Computed values

formula, symmetry, system, expt., functional, result
LiAuNpTe3, No. 63, -, -, r²SCAN+rVV10, energy above hull 83 meV/atom; cohesive energy 3.81 eV/atom; states at Fermi level 0.34 per eV per atom; unenhanced Sommerfeld coefficient 4.86 mJ/(mol K²); density 7.90 g/cm³; formation energy with spin-orbit coupling -0.819 eV/atom
Er3CrS6, Pnnm, -, -, r2SCAN meta-GGA, vibrational entropy (50 K) 26 J/(mol K); vibrational entropy (100 K) 87 J/(mol K); vibrational entropy (200 K) 205 J/(mol K); vibrational entropy (298 K) 292 J/(mol K); vibrational entropy (600 K) 457 J/(mol K); vibrational entropy (1000 K) 583 J/(mol K)
CaLa2Pd4As4, No. 47, -, -, r2SCAN meta-GGA, energy above hull 18 meV/atom; cohesive energy 4.56 eV/atom; states at Fermi level 0.22 per eV per atom; unenhanced Sommerfeld coefficient 5.7 mJ/(mol K²); density 7.58 g/cm³
Sr4CaAl9, No. 166, element: Al, -, "a learned potential, harmonic, on a structure that the potential relaxed and DFT didn't", ratio of the lowest phonon gap's upper edge to its lower (1 if there is no gap) by a learned potential 1.1; zero-point energy by a learned potential 31.8 meV per atom; vibrational entropy at 298 K by a learned potential 456 J/(mol K); mean frequency of Al's vibrations by a learned potential 202 cm⁻¹; root-mean-square displacement of Al along one axis at 298 K by a learned potential 0.102 Å
Y2RhIrGe2, No. 26, -, -, r2SCAN meta-GGA, energy above hull 0.0 meV/atom; cohesive energy 5.80 eV/atom; states at Fermi level 0.35 per eV per atom; unenhanced Sommerfeld coefficient 4.92 mJ/(mol K²); density 9.16 g/cm³; formation energy with spin-orbit coupling -1.034 eV/atom
Ge5Si11, Cm, -, -, r2SCAN meta-GGA, vibrational entropy (50 K) 24 J/(mol K); vibrational entropy (100 K) 93 J/(mol K); vibrational entropy (200 K) 238 J/(mol K); vibrational entropy (298 K) 360 J/(mol K); vibrational entropy (600 K) 613 J/(mol K); vibrational entropy (1000 K) 810 J/(mol K)
Li2SrTa2O7, Cmcm, -, -, r2SCAN meta-GGA, isochoric heat capacity (50 K) 35 J/(mol K); isochoric heat capacity (100 K) 98 J/(mol K); isochoric heat capacity (200 K) 188 J/(mol K); isochoric heat capacity (298 K) 233 J/(mol K); isochoric heat capacity (600 K) 278 J/(mol K); isochoric heat capacity (1000 K) 292 J/(mol K)
NaGeO(AsO4), No. 15, -, -, r2SCAN meta-GGA, vibrational entropy (50 K) 5.6 J/(mol K); vibrational entropy (100 K) 29.6 J/(mol K); vibrational entropy (200 K) 88.8 J/(mol K); vibrational entropy (298 K) 140.0 J/(mol K); vibrational entropy (600 K) 256.0 J/(mol K); vibrational entropy (1000 K) 351.2 J/(mol K)
La2MnTaN5, No. 36, -, -, r2SCAN meta-GGA, energy above hull 81 meV/atom; cohesive energy 6.02 eV/atom; states at Fermi level 0.10 per eV per atom; unenhanced Sommerfeld coefficient 2.07 mJ/(mol K²); density 7.83 g/cm³; formation energy with spin-orbit coupling -1.246 eV/atom
SrAg2Au3, No. 63, -, -, r2SCAN meta-GGA, energy above hull 70 meV/atom; cohesive energy 3.33 eV/atom; states at Fermi level 0.33 per eV per atom; unenhanced Sommerfeld coefficient 4.68 mJ/(mol K²); density 10.92 g/cm³; formation energy with spin-orbit coupling -0.354 eV/atom
La4CuO7, No. 12, -, -, r2SCAN meta-GGA, vibrational entropy (50 K) 23 J/(mol K); vibrational entropy (100 K) 83 J/(mol K); vibrational entropy (200 K) 204 J/(mol K); vibrational entropy (298 K) 299 J/(mol K); vibrational entropy (600 K) 490 J/(mol K); vibrational entropy (1000 K) 638 J/(mol K)
Fe3Ni, No. 65, -, -, r2SCAN meta-GGA, energy above hull 38 meV/atom; cohesive energy 4.69 eV/atom; states at Fermi level 0.71 per eV per atom; unenhanced Sommerfeld coefficient 6.72 mJ/(mol K²); density 8.18 g/cm³
LaY2Ag6, No. 191, -, -, r2SCAN meta-GGA, energy above hull 53 meV/atom; cohesive energy 3.52 eV/atom; states at Fermi level 0.75 per eV per atom; unenhanced Sommerfeld coefficient 15.84 mJ/(mol K²); density 7.79 g/cm³
NbWB2, No. 2, -, -, PBEsol+DMFT, electronic heat capacity coefficient γ 4.188 mJ/(mol K²)
Pd6GaSn, No. 123, -, -, r2SCAN meta-GGA, energy above hull 37 meV/atom; cohesive energy 4.30 eV/atom; states at Fermi level 0.71 per eV per atom; unenhanced Sommerfeld coefficient 13.44 mJ/(mol K²); density 11.18 g/cm³; formation energy with spin-orbit coupling -0.464 eV/atom
Ag9In4 with 4 of 36 Ag atoms replaced by Zn, -, -, -, r2SCAN meta-GGA, volume change on forming from the elements -6.21 %; heat of formation -0.0523 eV/atom; energy above competing phases -0.000082 eV/atom
ordered Ag3In0.5Al0.5, No. 123, -, -, r2SCAN meta-GGA, energy above hull 33 meV/atom; cohesive energy 2.93 eV/atom; states at Fermi level 0.28 per eV per atom; unenhanced Sommerfeld coefficient 2.60 mJ/(mol K²); density 9.36 g/cm³
K4Ce3ThS8, No. 166, -, -, r²SCAN+rVV10, energy above hull 19 meV/atom; cohesive energy 5.07 eV/atom; states at Fermi level 0.61 per eV per atom; unenhanced Sommerfeld coefficient 22.9 mJ/(mol K²); density 3.99 g/cm³; formation energy with spin-orbit coupling -2.090 eV/atom
TiNiPt2, No. 139, -, -, r2SCAN meta-GGA, energy above hull 19 meV/atom; cohesive energy 5.98 eV/atom; states at Fermi level 0.54 per eV per atom; unenhanced Sommerfeld coefficient 5.12 mJ/(mol K²); density 14.76 g/cm³; formation energy with spin-orbit coupling -0.791 eV/atom
La3AuIn3, C2/m, -, -, r2SCAN meta-GGA, energy above hull 45 meV/atom; cohesive energy 3.91 eV/atom; states at Fermi level 0.61 per eV per atom; unenhanced Sommerfeld coefficient 10.15 mJ/(mol K²); density 7.59 g/cm³; formation energy with spin-orbit coupling -0.723 eV/atom
AgGaS2, No. 156, -, AgGaS2 (I-42d): heat capacity 97.6 J/(mol K) (292 K), "r²SCAN, harmonic, at constant volume", harmonic heat capacity at 298 K by r2SCAN 92.4 J/(mol K)
Zr4ZnSn, No. 124, -, -, r2SCAN meta-GGA, energy above hull 68 meV/atom; cohesive energy 4.91 eV/atom; states at Fermi level 0.97 per eV per atom; unenhanced Sommerfeld coefficient 13.74 mJ/(mol K²); density 7.05 g/cm³; formation energy with spin-orbit coupling -0.327 eV/atom
Sc2MgPd2, Immm, -, -, r2SCAN meta-GGA, energy above hull 41 meV/atom; cohesive energy 4.29 eV/atom; states at Fermi level 0.74 per eV per atom; unenhanced Sommerfeld coefficient 8.75 mJ/(mol K²); density 5.71 g/cm³
Hf4Zn3Ga, Pmmm, -, -, r2SCAN meta-GGA, energy above hull 72 meV/atom; cohesive energy 4.36 eV/atom; states at Fermi level 0.51 per eV per atom; unenhanced Sommerfeld coefficient 9.68 mJ/(mol K²); density 11.44 g/cm³; formation energy with spin-orbit coupling -0.273 eV/atom
Y8Ge3Te3Se, R-3m, -, -, r²SCAN+rVV10, energy above hull 65 meV/atom; cohesive energy 5.20 eV/atom; states at Fermi level 0.36 per eV per atom; unenhanced Sommerfeld coefficient 12.9 mJ/(mol K²); density 5.49 g/cm³; formation energy with spin-orbit coupling -1.384 eV/atom
ordered Sc0.5Al0.5N, No. 129, -, -, PET-OMAD-S (machine-learned potential), entropy at 298.15 K 28.60 J/(mol K)
Hf3NiAu2Zn3, P-62m, -, -, r2SCAN meta-GGA, energy above hull 33 meV/atom; cohesive energy 4.32 eV/atom; states at Fermi level 0.58 per eV per atom; unenhanced Sommerfeld coefficient 12.42 mJ/(mol K²); density 12.89 g/cm³; formation energy with spin-orbit coupling -0.457 eV/atom
TbFe2Al10, Cmcm, -, -, r2SCAN meta-GGA, energy above hull 0.0 meV/atom; states at Fermi level 0.28 per eV per atom; unenhanced Sommerfeld coefficient 8.7 mJ/(mol K²); density 4.49 g/cm³; net moment without 4f moments 0.00 μB per formula unit
CaCo2Sn2(100) surface, No. 139, 8.3 Å thick layer, -, PBEsol+DMFT, electronic heat capacity coefficient γ 61.30 mJ/(mol K²)
TiRuAl2, No. 216, -, -, GGA-PBEsol, lowest optical phonon at the zone centre (negative if imaginary) 189.1 cm⁻¹; mean linear thermal expansion coefficient at 300 K 9.466 10⁻⁶/K; mean Grüneisen parameter at 300 K 1.913; heat capacity at constant pressure at 300 K 88.72 J/(mol K); entropy at 298.15 K 96.80 J/(mol K)
NaHF2, No. 166, -, standard entropy 90.9 J/(mol K) (298 K), r2SCAN meta-GGA, vibrational entropy (50 K) 7.2 J/(mol K); vibrational entropy (100 K) 26.0 J/(mol K); vibrational entropy (200 K) 60.4 J/(mol K); vibrational entropy (298 K) 86.0 J/(mol K); vibrational entropy (600 K) 138.8 J/(mol K); vibrational entropy (1000 K) 184.0 J/(mol K)
NaCl-type DyP, -, -, density 7.107 g/cm³ (X-ray), r2SCAN meta-GGA, energy above hull 0.0 meV/atom; states at Fermi level 0.08 per eV per atom; unenhanced Sommerfeld coefficient 0.38 mJ/(mol K²); density 7.07 g/cm³